1. tetragonal CoPt7 (I4/mmm, no. 139): HSE06 volume of the conventional unit cell (16 atoms) 238.6 Å³
2. melilite-type Ca2ZnGe2O7: r2SCAN volume of the conventional unit cell 328.4 Å³, number of formula units Z 2
3. rhombohedral Cs2LiInCl6 (R-3m, no. 166): r2SCAN volume of the conventional unit cell (hexagonal axes) 1691 Å³, number of formula units Z 6
4. Ni3Pt4 (R3): r2SCAN volume of the conventional unit cell (hexagonal axes) 285.2 Å³, number of formula units Z 3
5. orthorhombic GaAlPSb (Pmm2, no. 25): r2SCAN volume of the conventional unit cell 97.99 Å³, number of atoms in the cell 4
6. orthorhombic SmBiW2O9 (Pnma, no. 62): r2SCAN0 volume of the conventional unit cell (Z = 4) 725.9 Å³
7. Fe3InGaO6 (P1): r2SCAN+U volume of the conventional unit cell 133.3 Å³, number of atoms in the cell 11
8. Zn3WO5 (P3): r2SCAN volume of the conventional unit cell (Z = 6) 622.6 Å³, volume per atom 11.53 Å³
9. tetragonal PbVO3 (P4/mmm, no. 123): OFR2 volume of the conventional unit cell 57.15 Å³, number of formula units Z 1
10. La2Y2Si3 (P-6m2): PBEsol volume of the conventional unit cell 213.1 Å³, number of atoms in the cell 7, volume per atom 30.44 Å³
11. Ti2C (P-3m1): r2SCAN volume of the conventional unit cell 39.84 Å³, number of formula units Z 1
12. hexagonal BaCaNH (P63mc, no. 186): HSE06 volume of the conventional unit cell 154.7 Å³, number of formula units Z 2